Calculated properties

- H5 La1 Pu1 (space group Cc, monoclinic): r²SCAN valence-band separation E_v1 − E_v2 within the VBM spin channel 0.09 eV
- Cl6 Cs1 Pa1 Tl1 (space group P-31c, trigonal): r2SCAN+rVV10 valence-band separation E_v1 − E_v2 within the VBM spin channel 0.00 eV, energy separation between the spin-up and spin-down valence-band maxima 2.67 eV
- Ag2 Cr2 S6 Ti1 (space group P-31m, trigonal): r²SCAN valence-band separation E_v1 − E_v2 within the VBM spin channel 0.00 eV
- Cd1 Mo1 O6 P1 (space group P21/c, monoclinic): r2SCAN+U valence-band separation E_v1 − E_v2 within the VBM spin channel 0.15 eV
- K3CeNp2Se6 (space group C2/m): r2SCAN+rVV10 valence-band separation E_v1 − E_v2 within the VBM spin channel 0.15 eV, energy separation between the spin-up and spin-down valence-band maxima 1.71 eV
- La1 Li2 Np1 O2 Se2 (space group P4mm, tetragonal): r²SCAN valence-band separation E_v1 − E_v2 within the VBM spin channel 0.00 eV
- Co1 Cs1 I1 O6 (space group P312, trigonal): r²SCAN valence-band separation E_v1 − E_v2 within the VBM spin channel 0.01 eV
- Gd1 Li1 S3 Sr1 (space group C2/m, monoclinic): r²SCAN valence-band separation E_v1 − E_v2 within the VBM spin channel 0.08 eV
- Ba1 Br2 Eu1 I2 (space group P2/c, monoclinic): r2SCAN+rVV10 valence-band separation E_v1 − E_v2 within the VBM spin channel 0.00 eV, energy separation between the spin-up and spin-down valence-band maxima 2.17 eV
- I15 La10 Os2 (space group P-1, triclinic): r2SCAN+rVV10 valence-band separation E_v1 − E_v2 within the VBM spin channel 0.07 eV
- Cl8 Li2 Os1 Pb1 (space group P-1, triclinic): r2SCAN+rVV10 valence-band separation E_v1 − E_v2 within the VBM spin channel 0.32 eV
- Ir1 K3 O6 Pb1 (space group R-3c, rhombohedral): r²SCAN valence-band separation E_v1 − E_v2 within the VBM spin channel 0.37 eV